orthorhombic CuSe₂(101) on top of cubic TiC(100)
functional: r²SCAN+rVV10
work of separation W_sep: 0.936 J/m²
minimum interfacial distance: 1.94 angstrom
ΔΦ (CuSe₂ relative to TiC): 0.534 eV

tetragonal Si₃Ge(112) [diamond structure (110)] on top of cubic GaP(110)
functional: r²SCAN+rVV10
work of separation W_sep: 2.70 J/m²
minimum interfacial distance: 2.28 angstrom
potential step due to the interface dipole: 0.162 eV

zircon-type TaBO₄(110) on top of orthorhombic SiSe₂(110)
functional: r²SCAN+rVV10
work of separation W_sep: 0.162 J/m²
minimum interfacial distance: 3.00 angstrom
potential step due to the interface dipole: 0.124 eV

F-43m ZnS(111)A on P21/c BaO2H2(001)
functional: r²SCAN+rVV10
work of separation W_sep: 1.03 J/m²
minimum interfacial distance: 2.04 angstrom
potential step due to the interface dipole: 2.05 eV

P6/mmm ScB2(10-11) on Im-3m W(110)
functional: r²SCAN+rVV10
work of separation W_sep: 4.46 J/m²
minimum interfacial distance: 2.30 angstrom
ΔΦ (ScB₂ relative to W): -1.13 eV

tetragonal NiF₂(100) on top of trigonal HfS₂(0001)
functional: r²SCAN+rVV10
work of separation W_sep: 0.27 J/m²
minimum interfacial distance: 2.99 angstrom
potential step due to the interface dipole: 0.47 eV

orthorhombic Ag₃Sn(001) on top of stannite-type Cu₂CdGeTe₄(001)
functional: r²SCAN+rVV10
remark: this method failed a lab check: work of separation
work of separation W_sep: 0.73 J/m²

P63/mmc Cr2AlC(0001) on Cm ScAl3N4(010) [wurtzite (11-20)]
functional: r²SCAN+rVV10
remark: this method failed a lab check: work of separation
work of separation W_sep: 2.58 J/m²